## C$_{16}$H$_{32}$CoN$_2$O$_{16}$P$_4$ in P-1, no. 2
DFT-HSE06 results
calculated energy band gap: 4.91 eV

## CaCN$_2$ in P6$_3$/mmc, no. 194
r2SCAN50 results
calculated energy band gap: 7.46 eV